r2SCAN + spin-orbit coupling run on CdSb2 (I4122), electrons (remark: The undoped crystal's own electrons and holes change the coefficient by 10 μV/K or more up to 10¹⁸ per cm³ at 300 K, up to 10¹⁹ at 600 K and up to 10¹⁹ at 900 K, and the second set's often at heavier doping and lower temperature too. Those values hang on the gap, and on giving electrons and holes the same relaxation time. r2SCAN usually makes a gap too narrow. HSE06 gives these bands a gap of 0.34 eV) finished: thermoelectric power at 300 K and a carrier density of 1e+18 cm⁻³ = -234 uV/K, thermoelectric power at 300 K and a carrier density of 1e+19 cm⁻³ = -102 uV/K, thermoelectric power at 300 K and a carrier density of 1e+20 cm⁻³ = -38 uV/K
HSE06 + spin-orbit coupling run on Na2Mg2RuH8 (Pbam), electrons finished: thermoelectric power at 300 K and a carrier density of 1e+18 cm⁻³ = -583 uV/K, thermoelectric power at 300 K and a carrier density of 1e+19 cm⁻³ = -385 uV/K, thermoelectric power at 300 K and a carrier density of 1e+20 cm⁻³ = -191 uV/K, thermoelectric power at 300 K and a carrier density of 1e+21 cm⁻³ = -47 uV/K
r2SCAN + spin-orbit coupling run on Na4SiO4 (P-1), electrons finished: thermoelectric power at 300 K and a carrier density of 1e+18 cm⁻³ = -398 uV/K, thermoelectric power at 300 K and a carrier density of 1e+19 cm⁻³ = -208 uV/K, thermoelectric power at 300 K and a carrier density of 1e+20 cm⁻³ = -66 uV/K
r2SCAN + spin-orbit coupling run on tetragonal CsAs4F13 (I-4), electrons finished: thermoelectric power at 300 K and a carrier density of 1e+18 cm⁻³ = -649 uV/K, thermoelectric power at 300 K and a carrier density of 1e+19 cm⁻³ = -451 uV/K, thermoelectric power at 300 K and a carrier density of 1e+20 cm⁻³ = -254 uV/K, thermoelectric power at 300 K and a carrier density of 1e+21 cm⁻³ = -76 uV/K
r2SCAN + spin-orbit coupling run on SrAg2SnSe2S2 (C2), holes (remark: The undoped crystal's own electrons and holes change the coefficient by 10 μV/K or more up to 10¹⁸ per cm³ at 600 K and up to 10¹⁹ at 900 K, and the second set's often at heavier doping and lower temperature too. Those values hang on the gap, and on giving electrons and holes the same relaxation time. r2SCAN usually makes a gap too narrow. HSE06 gives these bands a gap of 0.83 eV) finished: thermoelectric power at 300 K and a carrier density of 1e+18 cm⁻³ = 387 uV/K, thermoelectric power at 300 K and a carrier density of 1e+19 cm⁻³ = 199 uV/K, thermoelectric power at 300 K and a carrier density of 1e+20 cm⁻³ = 63 uV/K
HSE06 + spin-orbit coupling run on tetragonal BaSrMg2F8 (I-4), electrons finished: thermoelectric power at 300 K and a carrier density of 1e+18 cm⁻³ = -411 uV/K, thermoelectric power at 300 K and a carrier density of 1e+19 cm⁻³ = -220 uV/K, thermoelectric power at 300 K and a carrier density of 1e+20 cm⁻³ = -72 uV/K
HSE06 + spin-orbit coupling run on orthorhombic Ba2TaO3N (Cmcm), holes finished: thermoelectric power at 300 K and a carrier density of 1e+18 cm⁻³ = 527 uV/K, thermoelectric power at 300 K and a carrier density of 1e+19 cm⁻³ = 329 uV/K, thermoelectric power at 300 K and a carrier density of 1e+20 cm⁻³ = 135 uV/K, thermoelectric power at 300 K and a carrier density of 1e+21 cm⁻³ = 20 uV/K
HSE06 + spin-orbit coupling run on NASICON-type CaZr4(PO4)6, holes (remark: The holes are so heavy that they may hop rather than move in bands, which the calculation assumes) finished: thermoelectric power at 300 K and a carrier density of 1e+18 cm⁻³ = 668 uV/K, thermoelectric power at 300 K and a carrier density of 1e+19 cm⁻³ = 469 uV/K, thermoelectric power at 300 K and a carrier density of 1e+20 cm⁻³ = 273 uV/K, thermoelectric power at 300 K and a carrier density of 1e+21 cm⁻³ = 99 uV/K
r2SCAN + spin-orbit coupling run on tetragonal DyPt3B (P4mm), holes (remark: The undoped crystal's own electrons and holes change the coefficient by 10 μV/K or more up to 10²¹ per cm³ at 300 K, up to 10²¹ at 600 K and up to 10²¹ at 900 K, and the second set's often at heavier doping and lower temperature too. Those values, of which some even have their sign reversed, hang on the overlap, and on giving electrons and holes the same relaxation time. r2SCAN can close a real gap. In the DFT code and without spin-orbit coupling, HSE06 gives these bands no gap) finished: thermoelectric power at 300 K and a carrier density of 1e+18 cm⁻³ = -1 uV/K, thermoelectric power at 300 K and a carrier density of 1e+19 cm⁻³ = -1 uV/K, thermoelectric power at 300 K and a carrier density of 1e+20 cm⁻³ = 0 uV/K, thermoelectric power at 300 K and a carrier density of 1e+21 cm⁻³ = 2 uV/K
r2SCAN + spin-orbit coupling run on orthorhombic La2O2(CO3) (Ama2), holes finished: thermoelectric power at 300 K and a carrier density of 1e+18 cm⁻³ = 676 uV/K, thermoelectric power at 300 K and a carrier density of 1e+19 cm⁻³ = 478 uV/K, thermoelectric power at 300 K and a carrier density of 1e+20 cm⁻³ = 282 uV/K, thermoelectric power at 300 K and a carrier density of 1e+21 cm⁻³ = 104 uV/K
HSE06 + spin-orbit coupling run on rock-salt CsBr, electrons finished: thermoelectric power at 300 K and a carrier density of 1e+18 cm⁻³ = -368 uV/K, thermoelectric power at 300 K and a carrier density of 1e+19 cm⁻³ = -181 uV/K, thermoelectric power at 300 K and a carrier density of 1e+20 cm⁻³ = -53 uV/K
r2SCAN + spin-orbit coupling run on Li2TiF6 (P42/mnm), electrons (remark: The electrons are so heavy that they may hop rather than move in bands, which the calculation assumes) finished: thermoelectric power at 300 K and a carrier density of 1e+18 cm⁻³ = -870 uV/K, thermoelectric power at 300 K and a carrier density of 1e+19 cm⁻³ = -671 uV/K, thermoelectric power at 300 K and a carrier density of 1e+20 cm⁻³ = -473 uV/K, thermoelectric power at 300 K and a carrier density of 1e+21 cm⁻³ = -275 uV/K
r2SCAN + spin-orbit coupling run on CuPt-ordered Ga0.5Al0.5As, electrons finished: thermoelectric power at 300 K and a carrier density of 1e+18 cm⁻³ = -201 uV/K, thermoelectric power at 300 K and a carrier density of 1e+19 cm⁻³ = -69 uV/K, thermoelectric power at 300 K and a carrier density of 1e+20 cm⁻³ = -73 uV/K
HSE06 + spin-orbit coupling run on HgZnS2 (P-4m2), holes finished: thermoelectric power at 300 K and a carrier density of 1e+18 cm⁻³ = 520 uV/K, thermoelectric power at 300 K and a carrier density of 1e+19 cm⁻³ = 324 uV/K, thermoelectric power at 300 K and a carrier density of 1e+20 cm⁻³ = 145 uV/K, thermoelectric power at 300 K and a carrier density of 1e+21 cm⁻³ = 51 uV/K
HSE06 run on hexagonal HoMgIn (P-62m), electrons finished: thermoelectric power at 300 K and a carrier density of 1e+18 cm⁻³ = -12 uV/K, thermoelectric power at 300 K and a carrier density of 1e+19 cm⁻³ = -12 uV/K, thermoelectric power at 300 K and a carrier density of 1e+20 cm⁻³ = -11 uV/K, thermoelectric power at 300 K and a carrier density of 1e+21 cm⁻³ = -11 uV/K
HSE06 + spin-orbit coupling run on tetragonal Ruddlesden-Popper Sr3Hf2O7, electrons finished: thermoelectric power at 300 K and a carrier density of 1e+18 cm⁻³ = -474 uV/K, thermoelectric power at 300 K and a carrier density of 1e+19 cm⁻³ = -277 uV/K, thermoelectric power at 300 K and a carrier density of 1e+20 cm⁻³ = -94 uV/K, thermoelectric power at 300 K and a carrier density of 1e+21 cm⁻³ = -31 uV/K